{"compound": "Ti7Ni", "space_group": "I4/mmm", "method": "MACE-MPA-0 (machine-learned potential)", "bulk modulus K [GPa]": 114}
{"compound": "Ti5Si4", "space_group": "P4_12_12", "method": "DFT (r2SCAN)", "bulk modulus K [GPa]": 151}
{"compound": "Ba6NiAu", "space_group": "P-31c", "system": "on the lattice of Ba6NiCu", "method": "PET-OMat-S (machine-learned potential)", "bulk modulus K [GPa]": 13}
{"compound": "C10H8F3LiN4O", "space_group": "P-1", "method": "r2SCAN+rVV10", "bulk modulus K [GPa]": 15}
{"compound": "Zr4PSe5", "space_group": "C2/m", "method": "DFT (r2SCAN)", "bulk modulus K [GPa]": 68}
{"compound": "Y2Ag2Se3S", "space_group": "Cm", "method": "DFT (r2SCAN)", "bulk modulus K [GPa]": 62}
{"compound": "ScGaO3", "space_group": "R32", "method": "PET-MAD-S 1.6 (machine-learned potential)", "bulk modulus K [GPa]": 204}
{"compound": "ZnZrN2", "space_group": "I41/amd", "method": "DFT-PBEsol", "bulk modulus K [GPa]": 183}
{"compound": "Nb3BeC", "space_group": "Cmcm", "method": "DFT (r2SCAN)", "bulk modulus K [GPa]": 208}
{"compound": "SrCu2(BO3)2", "space_group": "I-42m", "method": "DFT (r2SCAN)", "bulk modulus K [GPa]": 79}
{"compound": "Co3PtO6", "space_group": "P2/m", "method": "DFT (r2SCAN)", "bulk modulus K [GPa]": 223}
{"compound": "Mg4VO5", "space_group": "C2/m", "method": "r2SCAN+U+rVV10", "bulk modulus K [GPa]": 174}
{"compound": "ScNiGe", "space_group": "Pnma", "method": "DFT (r2SCAN)", "bulk modulus K [GPa]": 133}
{"compound": "Ti3Ta3Ir2", "space_group": "R32", "method": "DFT (r2SCAN)", "bulk modulus K [GPa]": 220}
{"compound": "VNiPd", "space_group": "Imm2", "method": "DFT (r2SCAN)", "bulk modulus K [GPa]": 204}
{"compound": "Al2SiO4(OH)2", "space_group": "Pnma", "method": "rev-vdW-DF2", "bulk modulus K [GPa]": 154}
{"compound": "LiBa3Ru2O9", "space_group": "Cmcm", "method": "DFT (r2SCAN)", "bulk modulus K [GPa]": 92}
{"compound": "AgRhF6", "space_group": "P2_1/c", "method": "DFT (r2SCAN)", "bulk modulus K [GPa]": 28}
{"compound": "α-LiIO3", "method": "DFT (r2SCAN)", "bulk modulus K [GPa]": 36, "experiment": "bulk modulus = 33.53 GPa (hexagonal, 293 K, adiabatic, Hill average from single-crystal elastic constants, ultrasonic pulse)"}
{"compound": "Ti6InBi", "space_group": "Pm-3", "method": "DFT-PBEsol", "bulk modulus K [GPa]": 119}
{"compound": "Ca3Pt7Ga2", "space_group": "R-3m", "method": "DFT (r2SCAN)", "bulk modulus K [GPa]": 143}
{"compound": "Ba2Mn2Fe7AlO16", "space_group": "P2", "method": "r2SCAN+U", "bulk modulus K [GPa]": 116}
{"compound": "Ba6MgAg", "space_group": "I4/mmm", "method": "DFT-PBEsol", "bulk modulus K [GPa]": 13}
{"compound": "Rh6In2Si", "space_group": "Fm-3m", "method": "DFT (r2SCAN)", "bulk modulus K [GPa]": 191}